r2SCAN+D3(BJ) run on orthorhombic C2H3N (Cmc21), at 3 gigapascals finished: mean electron effective mass = 0.97 m_e
MACE-MPA-0+D3(BJ) (machine-learned potential) run on CuH3NBr (P21) finished: formation energy = -0.51 eV/atom; vs expt.: CuH3NBr (phase not stated): formation enthalpy -52.3 kcal/mol (single crystal)